HfRuTi₂N₂ (space group Pm); PET-MAD-S 1.6 (machine-learned potential); cell volume V (Z = 1) 74.90 Å³; volume per atom 12.48 Å³